Simulation summary

Compound, Space group, Functional, Result
DyCo2Si2, I4/mmm, r2SCAN meta-GGA, bare intraband plasma frequency ħω_p 4.09 eV; lowest bare plasma energy over all polarisations 3.46 eV; lowest plasmon energy ħω_pl 17.42 eV; LSPR quality factor −ε′/ε″ (λ = 633 nm) 0.19; solar absorptance of an opaque sample 45 %; luminous transmittance T_lum for a 10 nm thin film 39 %
CaCu6Zn6, Immm, r2SCAN meta-GGA, bare intraband plasma frequency ħω_p 5.64 eV; lowest bare plasma energy over all polarisations 5.28 eV; lowest plasmon energy ħω_pl 11.61 eV; LSPR quality factor −ε′/ε″ (λ = 633 nm) 1.9; solar absorptance of an opaque sample 19 %; luminous transmittance T_lum for a 10 nm thin film 31 %
YAu8In2, "C2/m, #12", r2SCAN meta-GGA, bare intraband plasma frequency ħω_p 4.90 eV; lowest bare plasma energy over all polarisations 4.36 eV; lowest plasmon energy ħω_pl 10.96 eV; LSPR quality factor −ε′/ε″ (λ = 633 nm) 1.0; solar absorptance of an opaque sample 26 %; luminous transmittance T_lum for a 10 nm thin film 25 %
Nb2Ga3Al4, "C2/m, #12", r2SCAN meta-GGA, bare intraband plasma frequency ħω_p 2.70 eV; lowest bare plasma energy over all polarisations 2.56 eV; lowest plasmon energy ħω_pl 16.96 eV; solar absorptance of an opaque sample 47 %; luminous transmittance T_lum for a 10 nm thin film 14 %; energy width ΔE of the hyperbolic window 0.00 eV
TiRhIrGa, F-43m, r2SCAN meta-GGA, bare intraband plasma frequency ħω_p 3.02 eV; lowest plasmon energy ħω_pl 15.46 eV; solar absorptance of an opaque sample 51 %; luminous transmittance T_lum for a 10 nm thin film 21 %; average interband ε₂ between 800 and 2500 nm 23
La2ScIn, "P4/mmm, #123", r2SCAN meta-GGA, bare intraband plasma frequency ħω_p 3.09 eV; lowest bare plasma energy over all polarisations 2.75 eV; lowest plasmon energy ħω_pl 11.39 eV; LSPR quality factor −ε′/ε″ (λ = 633 nm) 0.44; solar absorptance of an opaque sample 37 %; luminous transmittance T_lum for a 10 nm thin film 26 %
Nb2RuPd, "P4/mmm, #123", r2SCAN meta-GGA, bare intraband plasma frequency ħω_p 7.02 eV; lowest bare plasma energy over all polarisations 6.87 eV; lowest plasmon energy ħω_pl 9.66 eV; LSPR quality factor −ε′/ε″ (λ = 633 nm) 0.09; solar absorptance of an opaque sample 32 %; luminous transmittance T_lum for a 10 nm thin film 14 %
Er2Ru3Ge5, "Ibam, #72", r2SCAN meta-GGA, bare intraband plasma frequency ħω_p 1.59 eV; lowest bare plasma energy over all polarisations 0.84 eV; lowest plasmon energy ħω_pl 18.65 eV; solar absorptance of an opaque sample 53 %; luminous transmittance T_lum for a 10 nm thin film 26 %; energy width ΔE of the hyperbolic window 0.00 eV